First-principles data

Ca2AmSbO6 in Pc, 121Sb Mössbauer spectrum
functional: r2SCAN
Sb Mössbauer isomer shift with respect to InSb: 8.16 mm/s
electric quadrupole interaction parameter eQV_zz for antimony: 1.12 mm/s
electric field gradient V$_{zz}$ at Sb: -2.55 ×10²¹ V/m²
asymmetry parameter of the electric field gradient at Sb: 0.69

Au$_{4}$Ca$_{3}$Sb$_{2}$ in #12, recoil-free γ-ray resonance absorption by antimony-121
functional: r2SCAN
Sb Mössbauer isomer shift with respect to InSb: 1.16 mm/s
electric quadrupole interaction parameter eQV_zz for antimony: 8.37 mm/s
electric field gradient V$_{zz}$ at Sb: -19.1 ×10²¹ V/m²
asymmetry parameter of the electric field gradient at Sb: 0.38

Mo$_{2}$Sb$_{2}$O$_{11}$ in #166, recoil-free γ-ray resonance absorption by antimony-121
functional: r²SCAN+rVV10
Sb Mössbauer isomer shift with respect to InSb: 10.19 mm/s
electric quadrupole interaction parameter eQV_zz for antimony: -1.75 mm/s
electric field gradient V$_{zz}$ at Sb: 3.99 ×10²¹ V/m²
asymmetry parameter of the electric field gradient at Sb: 0.00

AgPd$_{14}$Sb in #123, recoil-free γ-ray resonance absorption by antimony-121
functional: r2SCAN
Sb Mössbauer isomer shift with respect to InSb: 1.74 mm/s
electric quadrupole interaction parameter eQV_zz for antimony: 1.02 mm/s
electric field gradient V$_{zz}$ at Sb: -2.33 ×10²¹ V/m²
asymmetry parameter of the electric field gradient at Sb: 0.00